First-principles data

Crystal, Method, Valence offset (film less substrate) [eV], Conduction offset (film less substrate) [eV]
trigonal HfS2(0001) on hexagonal Na3P(0001), r2SCAN+rVV10 with HSE06 band edges, -1.49, -0.80
columbite CaNb2O6(100) on hexagonal WSe2(0001), r2SCAN+rVV10 with HSE06 band edges, 0.363, 4.23